| Formula | Space group | Case | Method | Remark | Result |
|---|---|---|---|---|---|
| amorphous W4Ni | - | - | DFT-r2SCAN | a learned potential made the glass; some cells are partly ordered | harmonic heat capacity (100 K) 0.108 J/(g K); harmonic heat capacity (150 K) 0.131 J/(g K); harmonic heat capacity (200 K) 0.141 J/(g K); harmonic heat capacity (250 K) 0.146 J/(g K); harmonic heat capacity (300 K) 0.150 J/(g K); harmonic heat capacity (400 K) 0.153 J/(g K) |
| Te2SO7 | Pmn2_1 | substitutional Cl on the O site, 4b (0.24, 0.91, 0.87) | r²SCAN+rVV10 with HSE06 band edges | - | zero phonon line (hole capture at charge 0) 3.15 eV; relaxation energy (hole capture at charge 0) 1.62 eV; mean phonon energy (hole capture at charge 0) 43 meV; lower bound on the Huang Rhys factor (hole capture at charge 0) 37.9; classical barrier to nonradiative capture (hole capture at charge 0) 0.36 eV; emission peak if radiative (hole capture at charge 0) 1.53 eV |
| ζ-Cu10Sb3 | - | - | DFT-r2SCAN | - | bulk modulus 115 GPa |
| SnGaY | I4_1md | - | DFT-r2SCAN | - | states at Fermi level with spin-orbit coupling 0.41 per eV per atom |
| Ga3Ru4Mn | I4/mmm | - | DFT-r2SCAN | - | quadrupole coupling size (Ru) 18.2 MHz; highest NQR line (Ru) 5.33 MHz |
| Al2Ti5CN2 | R-3m | - | DFT-r2SCAN | - | density 4.38 g/cm³; energy above competing phases 21 meV/atom; cohesive energy 6.00 eV/atom; states at Fermi level 0.43 per eV per atom |
| TaIrZnO6 | P4_2nm | - | DFT-r2SCAN | - | energy of formation -1.83 eV per atom |
| Pd3S | Cmcm | - | DFT-r2SCAN | - | energy of formation -0.27 eV per atom |
| VNbLi2Te4 | P-6m2 | - | PET-OMat-S (machine-learned potential) | - | bulk modulus 43 GPa |
| Ni4MgS5 | C222_1 | - | r²SCAN+rVV10 | - | volume 14.6 Å³ per atom |
| IrNiLa3 | C2/m | - | DFT-r2SCAN | - | electrons per atom (filled shells, Ir 5d) 8.0; band centre from the Fermi level (filled shells, Ir 5d) -2.83 eV |
| In4La3Ge2 | C2/m | - | DFT (LDA) | - | energy of formation -0.62 eV per atom |